Calculated properties

Compound  Symmetry  Method  Remark  Result
FeCo2Sn4  I4/mmm, no. 139  optB88-vdW  -  conventional cell volume (Z = 2) 248.5 Å³
Ni2PtPd  P4/mmm, no. 123  EAM (force field)  -  conventional cell volume (4 atoms) 51.19 Å³; volume per atom 12.80 Å³
LiGeSi  R3m, no. 160  DFT-PBE  -  unit cell volume (hexagonal axes) 172.7 Å³; number of formula units Z 3
V3Mn2Fe  P4/mmm, no. 123  DFT-PBEsol  -  unit cell volume 68.35 Å³; number of formula units Z 1; volume per atom 11.39 Å³
chalcopyrite CuBSe2  I-42d  CAM-B3LYP  -  cell volume 275.8 Å³; number of formula units Z 4
NaYS2  R-3m  DFT-PBE  -  unit cell volume (hexagonal axes) 275.3 Å³; number of atoms in the cell 12
romarchite (stannous oxide)  -  DFT-PBEsol  -  volume of the conventional unit cell 68.84 Å³; number of atoms in the cell 4; volume per atom 17.21 Å³
YHf2Co3  P4/mmm, no. 123  DFT-r2SCAN  -  cell volume (6 atoms) 101.5 Å³
Ag3POS3  Cm, no. 8  optB88-vdW  -  volume of the unit cell 326.2 Å³; number of formula units Z 2
MnCoNi6  P4/mmm  DFT-PBE  -  volume of the unit cell (Z = 1) 89.42 Å³
Ba2Pd6GaB  R-3m, no. 166  DFT-r2SCAN  -  unit cell volume (hexagonal axes) 585.3 Å³; number of atoms in the cell 30
SrBiBO4  C2/m, no. 12  SevenNet-l3i5 (machine-learned potential)  -  cell volume V (28 atoms) 408.8 Å³; volume per atom 14.60 Å³
CsPrS2  P63/mmc  r2SCAN+rVV10  -  volume of the conventional unit cell 250.6 Å³; number of formula units Z 2
Ba2MgGa3  Imm2, no. 44  DFT-r2SCAN  -  unit cell volume (Z = 2) 363.4 Å³
Sr3ReO6  I4/m  MACE-MPA-0 (machine-learned potential)  -  unit cell volume (20 atoms) 302.6 Å³
Ge2NbTiO8  C222, no. 21  MACE-MPA-0 (machine-learned potential)  -  cell volume V 292.5 Å³; number of atoms in the cell 24
CdZn2STeSe  I212121, no. 24  DFT-PBEsol  -  cell volume V 532.8 Å³; number of formula units Z 4
Zr2AgIn  I4/mmm, no. 139  optB86b-vdW  -  unit cell volume 164.1 Å³; number of atoms in the cell 8
Sn2Pb2SSe2Te  Pmmm  LAK  -  unit cell volume (8 atoms) 248.8 Å³
Hf2WTc3  Ama2, no. 40  DFT-r2SCAN  -  unit cell volume (24 atoms) 410.4 Å³
MoRuCu  I4mm, no. 107  AM05  -  cell volume V (Z = 2) 80.18 Å³
Ir3Zn  R-3m  DFT-PBEsol  -  unit cell volume (hexagonal axes) 166.6 Å³; number of formula units Z 3
MoAu8  I4/mmm, no. 139  PET-OMat-S (machine-learned potential)  -  volume of the unit cell 320.4 Å³; number of atoms in the cell 18; volume per atom 17.80 Å³
W3Se3S2Te  Cm, no. 8  r2SCAN+D3(BJ)  -  unit cell volume (Z = 2) 368.8 Å³
Hf2NbNi4Ge4  Immm, no. 71  HISS  -  volume of the conventional unit cell (22 atoms) 312.8 Å³
L21 TiRu2Ge  -  DFT (LDA)  -  unit cell volume 213.4 Å³; number of formula units Z 4
Cs2Zn5As4  Cmcm, no. 63  DFT-r2SCAN  -  cell volume (44 atoms) 1019 Å³
SrLa2Sn3O9  P-3m1, no. 164  SevenNet-0 (machine-learned potential)  -  volume of the unit cell 228.3 Å³; number of atoms in the cell 15
Ru2Al3  I4/mmm  BEEF-vdW  -  cell volume 138.5 Å³; number of atoms in the cell 10
Si3Te4  C2/m, no. 12  DFT-PBEsol  -  volume of the conventional unit cell (14 atoms) 352.4 Å³; volume per atom 25.17 Å³
Ti2FePt  P4/mmm  SevenNet-l3i5 (machine-learned potential)  doubtful: it relaxed to a cell whose proportions differ from the given one's by over 8%  cell volume 57.49 Å³; number of atoms in the cell 4; volume per atom 14.37 Å³
BaWS4  I41/a  SevenNet-0+D3(BJ) (machine-learned potential)  -  unit cell volume 659.1 Å³; number of atoms in the cell 24; volume per atom 27.46 Å³